Computed values

Task: estimate the r2SCAN+rVV10 result for K$_3$BS$_3$ [P2$_1$/c].
Answer: electrons per atom (filled shells, K 3p) 6.0, band centre from the valence band top (filled shells, K 3p) -13.48 eV, electrons per atom (filled shells, B 2p) 2.3, electrons per atom (filled shells, S 3p) 4.9 and band centre from the valence band top (filled shells, S 3p) -1.89 eV

Task: estimate the r2SCAN meta-GGA result for LuCoPO [P4/nmm] ((001) in-plane biaxial strain of -1.5%).
Answer: strain normal to the (001) plane 1.428 %

Task: estimate the GGA-PBEsol result for YAu2Be2 [P4/nmm].
Answer: formation energy -0.51 eV per atom

Q: What does r2SCAN+rVV10 give for Co(100) [Fm$\bar{3}$m] covered by MoN(10$\bar{1}$0) [P6$_3$mc]?
A: The work of separation is 3.79 J/m² and the shortest distance across is 1.82 Å.

Task: estimate the r2SCAN+U result for CuInF$_6$ [R$\bar{3}$].
Answer: largest atomic moment 1.25 μB, magnetisation 0.00 T and lead of parallel spins over the best other order -3 meV per magnetic atom

Q: What does r2SCAN meta-GGA give for RbNaNiAs$_2$ [Cmcm]?
A: The electron mass (along a) is 0.14 m_e, the electron mass (along c) is 0.80 m_e and the electron mass (along b) is 15 m_e.

Q: What does Boltzmann equation in r2SCAN+rVV10 give for Ag2ZnSnS4 [I-42m]?
A: The share of the lattice thermal conductivity that is tunnelling between modes at 300 K by the Boltzmann equation in r2SCAN is 11.91 %, the ratio of the best direction's lattice thermal conductivity to the worst's at 300 K by the Boltzmann equation in r2SCAN is 2.12, the lattice thermal conductivity in its worst direction at 300 K by the Boltzmann equation in r2SCAN is 0.66 W/(m K), the mean width of the phonons, as a share of their frequency, at 300 K by the Boltzmann equation in r2SCAN is 4.72 % and the mean lattice thermal conductivity at 300 K by the Boltzmann equation in r2SCAN is 1.16 W/(m K).

Task: estimate the PBEsol+DMFT result for Co$_\text{Fe}^{0}$ in Mn$_2$Fe$_2$Co [I4/mmm] (simulation box of 25 atoms).
Answer: largest lasting moment of a d shell in the paramagnet 2.306 μB and largest instantaneous moment of a d shell 2.904 μB

Q: What does HSE06 hybrid DFT give for γ-salt of tartar?
A: The electronic permittivity is 2.24, the refractive index is 1.50, the birefringence is 0.111, the reflectance below the gap is 0.039 and the electronic polarisability is 6.48 Å³ per formula unit.
Experiment gives K2CO3 (P21/c) a refractive index of 1.531 (monoclinic, at 589 nm).

Task: estimate the r2SCAN+U and HSE06 result for TiGeVO$_6$ [P4$_2$nm].
Answer: electronic permittivity 5.71, refractive index 2.39, birefringence 0.129, reflectance below the gap 0.168, electronic polarisability 13.0 Å³ per formula unit and highest polar longitudinal frequency 847 cm-1

Task: estimate the r2SCAN meta-GGA result for Ti$_2$VSbN [Cmcm].
Answer: sizes of spin moments (with spin-orbit coupling, V) 1.15 μB

Q: What does r2SCAN meta-GGA give for ZnCr$_2$O$_7$ (zinc bichromate) [P2$_1$]?
A: The energy above hull is 49 meV/atom, the cohesive energy is 4.52 eV/atom and the density is 2.92 g/cm³.